Electrons as charge carriers in calcium silver gallium fluoride CaAgGaF<sub>6</sub> in P-31c was studied in r²SCAN + spin-orbit coupling, where its S at carrier concentration 1e+18 cm⁻³ and T = 600 K equals -504 μV K⁻¹, its S at carrier concentration 1e+19 cm⁻³ and T = 600 K equals -308 μV K⁻¹ and its S at carrier concentration 1e+20 cm⁻³ and T = 600 K equals -133 μV K⁻¹. Positive charge carriers (holes) in barium strontium bismuth oxide BaSrBi<sub>2</sub>O<sub>6</sub> in P2<sub>1</sub> was studied in HSE06 + spin-orbit coupling, where its S at carrier concentration 1e+18 cm⁻³ and T = 600 K equals 700 μV K⁻¹, its S at carrier concentration 1e+19 cm⁻³ and T = 600 K equals 502 μV K⁻¹, its S at carrier concentration 1e+20 cm⁻³ and T = 600 K equals 304 μV K⁻¹ and its S at carrier concentration 1e+21 cm⁻³ and T = 600 K equals 119 μV K⁻¹. Electrons as charge carriers in ZnBaOSe in Cmcm was studied in r²SCAN + spin-orbit coupling, where its S at carrier concentration 1e+18 cm⁻³ and T = 600 K equals -498 μV K⁻¹, its S at carrier concentration 1e+19 cm⁻³ and T = 600 K equals -305 μV K⁻¹ and its S at carrier concentration 1e+20 cm⁻³ and T = 600 K equals -138 μV K⁻¹. Within HSE06 + spin-orbit coupling, electrons in ramsdellite TiO2 in Pnma is found to have a S at carrier concentration 1e+18 cm⁻³ and T = 600 K of -779 μV K⁻¹, a S at carrier concentration 1e+19 cm⁻³ and T = 600 K of -581 μV K⁻¹, a S at carrier concentration 1e+20 cm⁻³ and T = 600 K of -383 μV K⁻¹ and a S at carrier concentration 1e+21 cm⁻³ and T = 600 K of -194 μV K⁻¹. Within HSE06 + spin-orbit coupling, electrons in Ca2Pd2Ge in Fdd2 is found to have a S at carrier concentration 1e+18 cm⁻³ and T = 600 K of -15 μV K⁻¹, a S at carrier concentration 1e+19 cm⁻³ and T = 600 K of -16 μV K⁻¹, a S at carrier concentration 1e+20 cm⁻³ and T = 600 K of -26 μV K⁻¹ and a S at carrier concentration 1e+21 cm⁻³ and T = 600 K of -64 μV K⁻¹. Within HSE06 + spin-orbit coupling, positive charge carriers (holes) in L12 PbPt<sub>3</sub> is found to have a S at carrier concentration 1e+18 cm⁻³ and T = 600 K of 26 μV K⁻¹, a S at carrier concentration 1e+19 cm⁻³ and T = 600 K of 27 μV K⁻¹, a S at carrier concentration 1e+20 cm⁻³ and T = 600 K of 34 μV K⁻¹ and a S at carrier concentration 1e+21 cm⁻³ and T = 600 K of 73 μV K⁻¹. Within HSE06 + spin-orbit coupling, positive charge carriers (holes) in lead cadmium uranium oxide Pb<sub>2</sub>CdUO<sub>6</sub> in P2<sub>1</sub>/c is found to have a S at carrier concentration 1e+18 cm⁻³ and T = 600 K of 706 μV K⁻¹, a S at carrier concentration 1e+19 cm⁻³ and T = 600 K of 508 μV K⁻¹, a S at carrier concentration 1e+20 cm⁻³ and T = 600 K of 312 μV K⁻¹ and a S at carrier concentration 1e+21 cm⁻³ and T = 600 K of 134 μV K⁻¹. Within r²SCAN + spin-orbit coupling, holes in InAlS2 in C2/c (remark: The undoped crystal's own electrons and holes change the coefficient by 10 μV/K or more up to 10¹⁸ per cm³ at 600 K and up to 10¹⁹ at 900 K, and the second set's often at heavier doping and lower temperature too. Those values hang on the gap, and on giving electrons and holes the same relaxation time. r2SCAN usually makes a gap too narrow. HSE06 gives these bands a gap of 0.92 eV) is found to have a S at carrier concentration 1e+18 cm⁻³ and T = 600 K of 652 μV K⁻¹, a S at carrier concentration 1e+19 cm⁻³ and T = 600 K of 470 μV K⁻¹, a S at carrier concentration 1e+20 cm⁻³ and T = 600 K of 274 μV K⁻¹ and a S at carrier concentration 1e+21 cm⁻³ and T = 600 K of 96 μV K⁻¹.